Computed values

At the DFT-r2SCAN level, Cd$_3$S$_2$Te in Immm, orthorhombic shows a cell volume (Z = 2) of 275.6 Å³ and a volume per atom of 22.97 Å³.